Crystal, Space group, Theory, "Electrons per atom (filled shells, Tl 6s)", "Band centre from the Fermi level (filled shells, Tl 6s) [eV]", "Electrons per atom (filled shells, Tl 6p)", "Band centre from the Fermi level (filled shells, Tl 6p) [eV]", "Electrons per atom (filled shells, Ag 4d)", "Band centre from the Fermi level (filled shells, Ag 4d) [eV]"
TlAgCd2F8, Pmmm, r2SCAN meta-GGA, 0.7, -7.77, 0.5, -5.55, 9.9, -0.87